Computed values

compound & space group & theory & remark & thermopower of the undoped material at 600 K assuming DOS-proportional scattering [uV/K] & thermopower of the undoped material at 900 K assuming DOS-proportional scattering [uV/K] \\
\hline
triclinic SrWN3 & P1 & r2SCAN with spin–orbit coupling & The undoped crystal's own electrons and holes change the coefficient by 10 μV/K or more up to 10¹⁸ per cm³ at 900 K, and the second set's often at heavier doping and lower temperature too. Those values hang on the gap, and on giving electrons and holes the same relaxation time. r2SCAN usually makes a gap too narrow. HSE06 gives these bands a gap of 1.92 eV & -803 & -632 \\